First-principles data

r2SCAN+rVV10 predicts that non-crystalline Hf16.67Ti16.67O66.67 (remark: a learned potential made the glass) has a density of 6.89 g/cm3.
SevenNet-l3i5 (machine-learned potential) gives Pb2SnCdTe4 (C2/m) a ΔE_f of -0.4 eV per atom.
r²SCAN gives ThOS (P4/nmm) a distance to the convex hull of 0.0 meV per atom, an atomisation energy per atom of 7.27 eV per atom, a density of 8.68 g/cm3 and a heat of formation with spin-orbit effects included of -3.357 eV per atom. In experiments on it, the density is 8.78 g/cm³ (tetragonal).
HSE predicts that Ba4ZrTi2SnO12 (R-3m) has a theoretical E_g of 4.3 eV.
r²SCAN gives the (21-34) surface of Y3PdCu (R3) an E_surf of 1.1 J/m2.
HSE gives a (0001) film of Cr3N2 (about 7 Å thick, with O for the outermost N) a theoretical E_g of 0.0 eV.
DD-RSH-CAM gives a missing oxygen atom in orthorhombic perovskite YGaO3 (site 8d at 0.2 0.55 0.7) a (2+/+) CTL above the VBM of 4.29 eV, a (2+/+) CTL below the CBM of 2.71 eV, a (+/0) CTL above the VBM of 4.55 eV, a (+/0) CTL below the CBM of 2.45 eV, a (0/2-) CTL above the VBM of 6.29 eV and a (0/2-) CTL below the CBM of 0.71 eV.
r²SCAN gives AcAlH6 (R-3m) an n-type DOS effective mass of 0.39 m_e, a N_C (300 K) of 6.1e+18 cm⁻³, an E_CB2 − E_CB1 of 1.44 eV, an effective hole mass of 0.84 m_e, a valence band DOS mass of 2.1 m_e and an effective density of states at the valence band edge at 300 K of 7.7e+19 cm⁻³.
r²SCAN predicts that CaSnN2 (R-3m) has a single-axis rms displacement u_rms (Ca, 0 K) of 0.044 Å, a single-axis rms displacement u_rms (Sn, 0 K) of 0.031 Å and a single-axis rms displacement u_rms (N, 0 K) of 0.053 Å.
r2SCAN + spin-orbit coupling predicts that electrons in Y4MgSe7 (Cm) (remark: The undoped crystal's own electrons and holes change the coefficient by 10 μV/K or more up to 10¹⁸ per cm³ at 900 K, and the second set's often at heavier doping and lower temperature too. Those values hang on the gap, and on giving electrons and holes the same relaxation time. r2SCAN usually makes a gap too narrow. HSE06 gives these bands a gap of 1.31 eV) has a maximum S²σ/τ at 300 K of 4.6 ×10¹⁰ W/(m K² s), a maximum S²σ/τ at 600 K of 10 ×10¹⁰ W/(m K² s) and a maximum S²σ/τ at 900 K of 15 ×10¹⁰ W/(m K² s).
GGA-PBEsol gives Ta4Nb4MnFe (Cmmm) a lowest ω_opt(Γ) (< 0 if imaginary) of 74.17 cm⁻¹.
r²SCAN predicts that Rb2TlAlF6 (Fm-3m) has an energy separation between the two highest valence bands of 1.46 eV.
r²SCAN predicts that SrNiGe2 (Cmcm) has a modulus of the nickel nuclear quadrupole coupling e²Qq/h of 10.4 MHz and a position of the highest-frequency peak in the nickel NQR spectrum of 5.63 MHz.
rSCAN gives iron monosilicide (Pm-3m) (remark: doubtful) a DOS near E_F (about ±0.2 eV) of 0.233 states/eV per atom.
HSE06 + spin-orbit coupling predicts that holes in wurtzite MgSe (P63mc) has a Seebeck coefficient S at T = 300 K and doping concentration 1e+18 cm⁻³ of 551 uV/K, a Seebeck coefficient S at T = 300 K and doping concentration 1e+19 cm⁻³ of 356 uV/K, a Seebeck coefficient S at T = 300 K and doping concentration 1e+20 cm⁻³ of 184 uV/K and a Seebeck coefficient S at T = 300 K and doping concentration 1e+21 cm⁻³ of 61 uV/K.
r2SCAN with HSE06 band edges predicts that Ca on Si(111) has an electron injection barrier of 0.49 eV and a hole injection barrier of 0.63 eV. In experiments on Ca on Si, the Schottky barrier for electrons is 0.4 eV (300 K, n-type; average where reported values spread).
r2SCAN shifted to the HSE06 gap gives K14Ba2O9 (P-3) a threshold energy for direct absorption of 1 per micrometer of 3.38 eV, a theoretical energy difference ΔE (absorption onset minus band gap) of 0.53 eV, a threshold energy for direct absorption of 10 per micrometer of 3.99 eV, a direct contribution to the absorption coefficient at 589 nm of 0.00 per μm and a limiting efficiency of a 0.5-micrometre-thick solar cell based on the direct absorption spectrum of 2.2 %.
r²SCAN predicts that Ti6TaRh5 (Immm) has a real permittivity ε′ at 633 nm of -7.9 and an imaginary permittivity ε″ at 633 nm of 30.
r2SCAN+rVV10 gives Pu(HF2)F3 (C2/c) a mean Bader atomic volume of plutonium of 16.6 Å³, a mean Bader atomic volume of hydrogen of 0.8 Å³ and a mean Bader atomic volume of fluorine of 15.8 Å³.
r2SCAN+U gives CaW2O6 (P1) a density of 7.35 g/cm3.
HSE predicts that LaGaF6 (Fm-3m) has an ε_inf of 1.92, a refraction index of 1.39, an optical birefringence of 0.000, a sub-bandgap reflectance of 0.026 and an electronic polarizability of 8.42 Å³ per formula unit.
r²SCAN gives GaAl2CrS6 (C2/c) (at 300 K) a lattice contribution to the thermal conductivity parallel to a of 3.9 W/mK, a lattice thermal conductivity along the b axis of 4.2 W/mK and a κ_lat (c axis) of 5.8 W/mK.
r2SCAN+rVV10 gives Ge2SiS6 (Fdd2) a theoretical minimum direct band gap of 2.99 eV.
r2SCAN+U predicts that Na4MnO4 (P-1) (remark: the magnetic order is undecided) has a largest local moment of 2.38 μB, a μ_0M_s of 0.29 T and an energy of the lowest non-ferromagnetic order relative to the ferromagnetic state of 0.0 meV per magnetic atom.